Computed values

PBE gives Mn2CrSbO6 (space group No. 146) a cell volume (hexagonal axes, 30 atoms) of 345.9 Å³ and a volume per atom of 11.53 Å³. HSE06 gives RbTiO(OH)3 (space group R-3) a conventional cell volume (hexagonal axes, Z = 6) of 791.6 Å³. r2SCAN predicts that NbW4Mo5 (space group No. 123) has a unit cell volume (10 atoms) of 159.8 Å³. MACE-MPA-0 (machine-learned potential) gives Ba2HfO4 (space group No. 139) a conventional cell volume (14 atoms) of 240.2 Å³. r2SCAN gives rutile iridium oxide a unit cell volume of 63.66 Å³ and a number of atoms in the cell of 6. PBEsol gives Mg3SnSe4 (space group I-42m) a unit-cell volume of 458.7 Å³, a number of atoms in the cell of 16 and a volume per atom of 28.67 Å³. r2SCAN gives SrHgOSe (space group No. 186) a unit cell volume (Z = 2) of 187.7 Å³. r2SCAN+rVV10 gives Cs5(N3)Cl4 (space group No. 123) a unit cell volume of 361.8 Å³ and a number of formula units Z of 1. MS2 gives Li2ScAsS4 (space group No. 12) a conventional cell volume of 284.0 Å³ and a number of formula units Z of 2. PET-OMat-S (machine-learned potential) gives CrB-type calcium monosilicide a volume of the conventional unit cell of 190.3 Å³ and a number of formula units Z of 4. MACE-MPA-0+D3(BJ) (machine-learned potential) predicts that SrCaZn2Cl8 (space group I-4) has a unit cell volume of 585.6 Å³, a number of atoms in the cell of 24 and a volume per atom of 24.40 Å³. PET-MAD-S 1.6+D3(BJ) (machine-learned potential) gives Sn3S4Se2 (space group No. 156) a unit cell volume of 215.0 Å³ and a number of formula units Z of 1. PBE predicts that RuCoH3 (space group No. 63) has a cell volume (20 atoms) of 139.0 Å³. r2SCAN+rVV10 gives InIBr (space group C2) a volume of the unit cell (Z = 4) of 478.2 Å³ and a volume per atom of 39.85 Å³. r2SCAN+D3(BJ)-ATM gives VNb (space group Cmmm) a volume of the conventional unit cell (4 atoms) of 62.40 Å³. SevenNet-0 (machine-learned potential) predicts that BaMnP (space group No. 129) has a cell volume V of 148.0 Å³, a number of atoms in the cell of 6 and a volume per atom of 24.66 Å³. r2SCAN+rVV10 predicts that Sn3Ir2Te3 (space group No. 148) has a volume of the unit cell (hexagonal axes) of 1239 Å³, a number of formula units Z of 6 and a volume per atom of 25.81 Å³. r2SCAN gives Ca2Pd5InGe2 (space group No. 127) a cell volume V of 367.4 Å³ and a number of atoms in the cell of 20. r2SCAN predicts that MgTiN2 (space group No. 59) has a cell volume (8 atoms) of 96.34 Å³. PET-MAD-S 1.6 (machine-learned potential) predicts that HgGa4P4Se (space group No. 160) has a conventional cell volume (hexagonal axes, 30 atoms) of 650.2 Å³. PBE gives sodium telluride (Na2Te) (space group No. 225) a volume of the conventional unit cell of 400.4 Å³ and a number of atoms in the cell of 12. SCAN+rVV10 predicts that AuAg (space group R-3m) has a cell volume V (hexagonal axes, 6 atoms) of 100.9 Å³. SCAN+rVV10 gives HfAu2 (space group No. 139) a unit-cell volume of 106.0 Å³ and a number of formula units Z of 2. r2SCAN+rVV10 gives TbHI2 (space group No. 160) a volume of the conventional unit cell (hexagonal axes) of 318.7 Å³ and a number of atoms in the cell of 12.